SnSc<sub>2</sub>Tl<sub>2</sub>Se<sub>6</sub> (C2/m, no. 12) / r²SCAN+rVV10 / mean Bader atomic volume of thallium 31.3 Å3 / mean Bader atomic volume of scandium 10.8 Å3 / mean Bader atomic volume of tin 16.6 Å3 / mean Bader atomic volume of selenium 33.2 Å3
MoPb<sub>2</sub>O<sub>3</sub>F<sub>4</sub> (Cc, no. 9) / r²SCAN / mean Bader atomic volume of lead 20.6 Å3 / mean Bader atomic volume of molybdenum 8.8 Å3 / mean Bader atomic volume of oxygen 13.9 Å3 / mean Bader atomic volume of fluorine 13.5 Å3
PdTa<sub>3</sub>N (Cmcm, no. 63) / r²SCAN / mean Bader atomic volume of tantalum 14.6 Å3 / mean Bader atomic volume of palladium 19.4 Å3 / mean Bader atomic volume of nitrogen 9.8 Å3
ZnPt<sub>6</sub>Nb (P4/mmm, no. 123) / r²SCAN / mean Bader atomic volume of niobium 11.3 Å3 / mean Bader atomic volume of platinum 16.7 Å3 / mean Bader atomic volume of zinc 10.2 Å3
Zr<sub>2</sub>NpLi<sub>2</sub>S<sub>6</sub> (C2/m, no. 12) / r²SCAN / mean Bader atomic volume of lithium 3.8 Å3 / mean Bader atomic volume of neptunium 19.9 Å3 / mean Bader atomic volume of zirconium 13.0 Å3 / mean Bader atomic volume of sulfur 29.2 Å3
Ga<sub>2</sub>PtPdSr (P4/nmm, no. 129) / r²SCAN / mean Bader atomic volume of strontium 18.1 Å3 / mean Bader atomic volume of palladium 24.5 Å3 / mean Bader atomic volume of platinum 23.9 Å3 / mean Bader atomic volume of gallium 16.4 Å3
VNiRuGe (I-4m2) / r²SCAN / mean Bader atomic volume of vanadium 9.4 Å3 / mean Bader atomic volume of nickel 11.6 Å3 / mean Bader atomic volume of ruthenium 16.2 Å3 / mean Bader atomic volume of germanium 13.7 Å3
Ni<sub>3</sub>Ho<sub>2</sub>Si<sub>5</sub> (Ibam, no. 72) / r²SCAN / mean Bader atomic volume of holmium 14.8 Å3 / mean Bader atomic volume of nickel 14.2 Å3 / mean Bader atomic volume of silicon 14.9 Å3
TaKCl<sub>6</sub> (C2/c, no. 15) / r²SCAN+rVV10 / mean Bader atomic volume of potassium 22.5 Å3 / mean Bader atomic volume of tantalum 10.7 Å3 / mean Bader atomic volume of chlorine 29.1 Å3
ZnNi<sub>4</sub>La (Cmmm, no. 65) / r²SCAN / mean Bader atomic volume of lanthanum 19.7 Å3 / mean Bader atomic volume of nickel 13.4 Å3 / mean Bader atomic volume of zinc 13.5 Å3
Ta6NbMo5 (Cmmm) / r²SCAN / mean Bader atomic volume of tantalum 16.0 Å3 / mean Bader atomic volume of niobium 16.1 Å3 / mean Bader atomic volume of molybdenum 18.0 Å3
TiCsCl<sub>3</sub> (C2/m, no. 12) / r²SCAN+U+rVV10 / mean Bader atomic volume of cesium 36.8 Å3 / mean Bader atomic volume of titanium 11.5 Å3 / mean Bader atomic volume of chlorine 30.3 Å3
UFr<sub>3</sub>Br<sub>6</sub> (P2<sub>1</sub>/c, no. 14) / r²SCAN+U / mean Bader atomic volume of francium 46.6 Å3 / mean Bader atomic volume of uranium 22.9 Å3 / mean Bader atomic volume of bromine 46.2 Å3
RhHf<sub>4</sub>N<sub>2</sub> (Cmcm, no. 63) / r²SCAN / mean Bader atomic volume of hafnium 13.7 Å3 / mean Bader atomic volume of rhodium 24.8 Å3 / mean Bader atomic volume of nitrogen 12.5 Å3
Fe<sub>2</sub>TaB<sub>2</sub> (I4/mmm, no. 139) / r²SCAN / mean Bader atomic volume of tantalum 12.0 Å3 / mean Bader atomic volume of iron 9.8 Å3 / mean Bader atomic volume of boron 9.2 Å3
Mg<sub>2</sub>YCa (Fm-3m, no. 225) / r²SCAN / mean Bader atomic volume of calcium 16.7 Å3 / mean Bader atomic volume of yttrium 27.9 Å3 / mean Bader atomic volume of magnesium 36.2 Å3
InMg<sub>3</sub>Y<sub>2</sub> (Fmmm, no. 69) / r²SCAN / mean Bader atomic volume of yttrium 21.5 Å3 / mean Bader atomic volume of magnesium 15.2 Å3 / mean Bader atomic volume of indium 47.6 Å3
Rh<sub>4</sub>Y<sub>3</sub>As<sub>4</sub> (Immm, no. 71) / r²SCAN / mean Bader atomic volume of yttrium 14.5 Å3 / mean Bader atomic volume of rhodium 18.1 Å3 / mean Bader atomic volume of arsenic 20.2 Å3
Sc<sub>2</sub>YIO<sub>8</sub> (Cmmm, no. 65) / r²SCAN / mean Bader atomic volume of yttrium 12.4 Å3 / mean Bader atomic volume of scandium 8.7 Å3 / mean Bader atomic volume of iodine 8.3 Å3 / mean Bader atomic volume of oxygen 14.1 Å3
MoLiCs<sub>2</sub>F<sub>6</sub> (Fm-3m, no. 225) / r²SCAN+U / mean Bader atomic volume of cesium 29.3 Å3 / mean Bader atomic volume of lithium 3.8 Å3 / mean Bader atomic volume of molybdenum 12.3 Å3 / mean Bader atomic volume of fluorine 14.5 Å3
ZnRh<sub>3</sub>V<sub>2</sub> (P4/mmm, no. 123) / r²SCAN / mean Bader atomic volume of vanadium 9.5 Å3 / mean Bader atomic volume of rhodium 17.0 Å3 / mean Bader atomic volume of zinc 11.1 Å3
Sc<sub>3</sub>Pr<sub>2</sub>Si<sub>4</sub> (Pnma, no. 62) / r²SCAN / mean Bader atomic volume of praseodymium 21.9 Å3 / mean Bader atomic volume of scandium 12.2 Å3 / mean Bader atomic volume of silicon 28.7 Å3
ErAl₃C₃ (P6₃/mmc, hexagonal) / r²SCAN / mean Bader atomic volume of erbium 13.2 Å3 / mean Bader atomic volume of aluminum 4.5 Å3 / mean Bader atomic volume of carbon 19.9 Å3
NbCs<sub>2</sub>SeBr<sub>5</sub> (I4mm, no. 107) / r²SCAN+rVV10 / mean Bader atomic volume of cesium 36.2 Å3 / mean Bader atomic volume of niobium 12.7 Å3 / mean Bader atomic volume of selenium 36.4 Å3 / mean Bader atomic volume of bromine 36.2 Å3
ordered Hf<sub>1.5</sub>Zr<sub>0.5</sub>Si (Fmm2, no. 42) / r²SCAN / mean Bader atomic volume of hafnium 18.1 Å3 / mean Bader atomic volume of zirconium 16.5 Å3 / mean Bader atomic volume of silicon 20.8 Å3
SnPt<sub>7</sub> (Fm-3m, no. 225) / r²SCAN / mean Bader atomic volume of platinum 16.2 Å3 / mean Bader atomic volume of tin 13.1 Å3
EuFr<sub>3</sub>F<sub>6</sub> (R-3m, no. 166) / r²SCAN / mean Bader atomic volume of francium 41.3 Å3 / mean Bader atomic volume of europium 15.2 Å3 / mean Bader atomic volume of fluorine 18.1 Å3
Zn<sub>2</sub>RuY<sub>3</sub> (Cmmm, no. 65) / r²SCAN / mean Bader atomic volume of yttrium 16.4 Å3 / mean Bader atomic volume of ruthenium 29.2 Å3 / mean Bader atomic volume of zinc 25.6 Å3
Cu3Fe4CmO12 (Im-3) / r²SCAN+U / mean Bader atomic volume of copper 9.1 Å3 / mean Bader atomic volume of iron 7.3 Å3 / average QTAIM atomic volume of Cm 15.1 Å3 / mean Bader atomic volume of oxygen 10.9 Å3
BiSrLiCl<sub>6</sub> (P-31c, no. 163) / r²SCAN+rVV10 / mean Bader atomic volume of lithium 4.1 Å3 / mean Bader atomic volume of strontium 18.7 Å3 / mean Bader atomic volume of bismuth 20.3 Å3 / mean Bader atomic volume of chlorine 33.4 Å3
MoNb (Cmmm, no. 65) / r²SCAN / mean Bader atomic volume of niobium 15.6 Å3 / mean Bader atomic volume of molybdenum 17.8 Å3
PdSmAs (P6<sub>3</sub>mc, no. 186) / r²SCAN / mean Bader atomic volume of samarium 18.2 Å3 / mean Bader atomic volume of palladium 21.0 Å3 / mean Bader atomic volume of arsenic 23.1 Å3